Formula  Space group  Functional  Remark  Result
LuCsSeTe  Pmm2, orthorhombic  PET-OMat-S (machine-learned potential)  -  unit cell volume 187.7 Å³; number of formula units Z 1
ZnMg₂Y₂  I4/mmm, tetragonal  r2SCAN  -  conventional cell volume (10 atoms) 247.1 Å³
Ca2SbN3  C2/c  HSE06  -  cell volume V 379.3 Å³; number of formula units Z 4
CuTe₂  Pnnm, orthorhombic  AM05  -  unit cell volume 143.3 Å³; number of atoms in the cell 6
Bi₂Ca  Cmcm, orthorhombic  PBE  -  cell volume V 378.0 Å³; number of formula units Z 4; volume per atom 31.50 Å³
AlPt₂Ti₂P  R3m, rhombohedral  PET-OMat-S (machine-learned potential)  -  cell volume V (hexagonal axes, 18 atoms) 314.5 Å³
PbTl₄Te₃  I4/mcm, tetragonal  r2SCAN  -  cell volume 1068 Å³; number of formula units Z 4
Sn₂WZrS₈  C2/m, monoclinic  MACE-MPA-0 (machine-learned potential)  -  volume of the conventional unit cell 558.8 Å³; number of formula units Z 2
Ti₄Pb₃SrO₁₂  Amm2, orthorhombic  r2SCAN  -  unit-cell volume (40 atoms) 503.0 Å³
CdS  R3m, rhombohedral  r2SCAN  -  unit cell volume (hexagonal axes, Z = 15) 762.0 Å³; volume per atom 25.40 Å³
Mo₃B  P6₃22, hexagonal  r2SCAN  -  unit cell volume (8 atoms) 110.3 Å³; volume per atom 13.79 Å³
SbTeSe₄  C2/c, monoclinic  rev-vdW-DF2  -  conventional cell volume (48 atoms) 1289 Å³
Bi₂IrSr₆  P-62m, hexagonal  r²SCAN+rVV10  -  cell volume V 317.5 Å³; number of formula units Z 1
W3SnSSe7  P3m1  GFN1-xTB (tight binding)  doubtful: it relaxed to a cell whose proportions differ from the given one's by over 8%  volume of the unit cell 225.2 Å³; number of atoms in the cell 12; volume per atom 18.77 Å³
InCdPdLi  F-43m, cubic  r2SCAN  -  unit cell volume (Z = 4) 275.8 Å³
YPd2P2  P4/mmm  r²SCAN-L  -  unit cell volume (Z = 1) 83.93 Å³
Ga₄Sc₂ZrHfSb₄  I4mm, tetragonal  r2SCAN  -  cell volume V (24 atoms) 523.8 Å³
SrSnGe  P-6m2  PET-OMat-S (machine-learned potential)  -  volume of the conventional unit cell 91.52 Å³; number of atoms in the cell 3
BiNiRhLi  F-43m, cubic  PBEsol  -  conventional cell volume (Z = 4) 239.0 Å³
InSb  P4/nmm, tetragonal  optB88-vdW  -  cell volume (Z = 2) 122.5 Å³
YAg  Pm-3m  r2SCAN  -  volume of the conventional unit cell (Z = 1) 47.64 Å³
Zr₈Ge₇SiO₃₂  I-4, tetragonal  HSE06  -  conventional cell volume 990.7 Å³; number of formula units Z 2; volume per atom 10.32 Å³
MnCs₂H₉  P6₃/mmc, hexagonal  r2SCAN  -  unit cell volume 315.8 Å³; number of formula units Z 2
SnAg₂BaSe₃Te  P1, triclinic  PBEsol  -  cell volume V (Z = 1) 227.7 Å³